* Ba5Si6 (Cmmm): DFT (r2SCAN) wavelength (dip in reflectance) 690 nm, reflectance (dip in reflectance) 33 %
* CaYZn2 (P4/mmm, no. 123): DFT (r2SCAN) wavelength (dip in reflectance) 650 nm, reflectance (dip in reflectance) 45 %
* Hf3Al (P63/mmc, no. 194): DFT (r2SCAN) wavelength (dip in reflectance) 580 nm, reflectance (dip in reflectance) 50 %
* Nb4SiC2As (P-6m2, no. 187): DFT (r2SCAN) wavelength (dip in reflectance) 410 nm, reflectance (dip in reflectance) 47 %
* Sc4Pd3Pt (R-3m): DFT (r2SCAN) wavelength (dip in reflectance) 440 nm, reflectance (dip in reflectance) 18 %
* ScZrAu2 (P4/mmm, no. 123): DFT (r2SCAN) wavelength (dip in reflectance) 440 nm, reflectance (dip in reflectance) 30 %
* SrLaMg2Ni (P4/mmm, no. 123): DFT (r2SCAN) wavelength (dip in reflectance) 500 nm, reflectance (dip in reflectance) 48 %
* Ti5InSb2 (I4/mcm, no. 140): DFT (r2SCAN) wavelength (dip in reflectance) 470 nm, reflectance (dip in reflectance) 40 %